Simulation summary

| compound | symmetry | system | functional | remark | result | observed |
|---|---|---|---|---|---|---|
| Ti5NbAl6 | Immm | - | r2SCAN meta-GGA | - | intraband plasma frequency 3.19 eV; root-mean-square Fermi velocity 3.36 ×10⁵ m/s; resistivity–mean free path product (ρλ) 18.1 ×10⁻¹⁶ Ω m²; smallest intraband plasma frequency 3.04 eV; maximum Drude plasma frequency 3.41 eV; figure of merit ρλ along the optimal transport axis 14.8 ×10⁻¹⁶ Ω m² | - |
| RhPt4Zn5 | P4/mmm | - | r2SCAN meta-GGA | - | calculated electronic band gap 0.00 eV | - |
| LaRh3GaB | Cmcm | - | r2SCAN meta-GGA | - | Ga quadrupolar coupling constant CQ (absolute value) 38.2 MHz; maximum gallium nuclear quadrupole resonance (NQR) frequency 19.1 MHz; electric field gradient Vzz at B 0.83 ×10²¹ V/m²; quadrupole asymmetry parameter for boron 0.09; B quadrupolar coupling constant CQ (absolute value) 0.814 MHz; maximum boron nuclear quadrupole resonance (NQR) frequency 0.408 MHz | - |
| Ba2Ga7Si | P-4m2 | - | r2SCAN meta-GGA | - | PDOS(EF) of barium 5d orbitals per eV per atom of Ba 0.17; PDOS(EF) of gallium 4s orbitals per eV per atom of Ga 0.038; PDOS(EF) of gallium 4p orbitals per eV per atom of Ga 0.19; PDOS(EF) of silicon 3p orbitals per eV per atom of Si 0.25 | - |
| BaMn(PO4)2 | P-3 | at T = 300 K | r²SCAN+U | - | cubic anharmonicity of the forces at classical thermal amplitudes as a percentage of the harmonic term 14; percentage contribution of four-phonon processes to the scattering of heat-carrying phonons 11; Wigner coherence term as a percentage of total κL 6 | - |
| Al2TeS2 | I4_1md | - | AMSET without the carriers' screening of phonons (r²SCAN's bands fitted to HSE06's, with spin-orbit coupling) | - | fraction of hole scattering due to polar phonons in the pure crystal at 900 K 89 %; thermoelectric power factor (PF) anisotropy ratio, best/worst axis, with hole doping optimized for the best axis (AMSET, T = 900 K) 2.0; (S²σ)_max for hole doping along the highest-PF axis (AMSET, T = 900 K) 3.3 μW/(cm K²); p-type conductivity at p = 10¹⁹ cm⁻³ and 900 K (AMSET) 1 S/cm; AMSET carrier mobility at a p-type doping level of 10¹⁹ cm⁻³ and T = 900 K 1 cm² V⁻¹ s⁻¹ | - |
| KLiTe | P4/nmm | at T = 300 K | r²SCAN+rVV10 | - | median mean free path of heat carriers 20 nm; v_median of heat-carrying phonons 1.7 km/s; median τ of heat-carrying phonons 12 ps | - |
| Dy4GaSbS9 | Aea2 | - | HSE06 hybrid DFT | 4f levels left out | calculated electronic band gap 3.14 eV | band gap 2.58 eV (orthorhombic) |
| Ni3Rh4 | Cm | - | r2SCAN meta-GGA | - | bulk modulus B 231 GPa | - |
| (001) TlZnCl3 surface | C2/m | 4.9 Å thick layer | vdW-DF3-opt1 | - | E_vac − E_CBM 3.00 eV | - |
| YScNpO6 | P-31c | - | r2SCAN meta-GGA | - | DOS effective mass md* of the conduction band 17 m_0; conduction-band effective DOS at room temperature 1.8e+21 cm⁻³; CB1–CB2 separation within the CBM spin channel 0.00 eV; spin splitting between the conduction band edges 0.09 eV; m*_DOS,h 30 m_0; valence band effective density of states Nv at room temperature 4.1e+21 cm⁻³ | - |
| Sr2CuNSe | P4/mmm | - | r2SCAN meta-GGA | - | electric field gradient Vzz at Sr -14.9 ×10²¹ V/m²; quadrupole asymmetry parameter for strontium 0.37; Sr quadrupolar coupling constant CQ (absolute value) 110 MHz; maximum strontium nuclear quadrupole resonance (NQR) frequency 18.1 MHz; electric field gradient Vzz at Cu -9.52 ×10²¹ V/m²; quadrupole asymmetry parameter for copper 0.00 | - |
| a-Hf0.8P0.2O2.1/GaN gate stack | - | - | r²SCAN with hybrid band edges | a learned potential made the glass | hole tunneling barrier 1.268 eV | - |
| Ba8PdPt3 | R-3m | - | r²SCAN+rVV10 | - | absorption cross section per particle volume (C_abs/V) for a small sphere immersed in water, 400 to 700 nm 32 μm²/μm³; absorption cross section per particle volume (C_abs/V) for a small sphere immersed in water, 700 to 1350 nm 12 μm²/μm³ | - |
| ZrAuIn | F-43m | - | r2SCAN meta-GGA | - | modulus of rigidity (G) 56 GPa; Young's modulus of elasticity 145 GPa | - |
| Cu3MgFe4O12 | Im-3 | - | r²SCAN+U | - | 11 component of the elastic stiffness tensor in Voigt notation 316 GPa; 12 component of the elastic stiffness tensor in Voigt notation 145 GPa; 44 component of the elastic stiffness tensor in Voigt notation 86.2 GPa | - |